First-principles data

| formula | space group | method | result |
|---|---|---|---|
| Sc6ZnS2 | P-6 | PET-OMat-S (machine-learned potential) | conventional cell volume (9 atoms) 172.1 Å³ |
| Y₃Mn₂Sn₂ | No. 57 | GGA-PBE | conventional cell volume (Z = 4) 664.4 Å³; volume per atom 23.73 Å³ |